With r2SCAN, we obtain for Pd<sub>3</sub>AgBi (space group #11) an avg. Bader vol. (Pd) of 16.9 Å^3, an avg. Bader vol. (Ag) of 16.2 Å^3 and an avg. Bader vol. (Bi) of 19.5 Å^3. Calculations on Sn2GeSi9 (space group P3m1) with HSE06 yield a Hill-averaged shear modulus G<sub>H</sub> of 53.41 GPa, a Young's modulus (Voigt–Reuss–Hill average) of 131.6 GPa, a stiffness matrix element C11 of 156.7 GPa, a stiffness matrix element C12 of 50.45 GPa, a stiffness matrix element C13 of 31.93 GPa and a stiffness matrix element C33 of 195.1 GPa.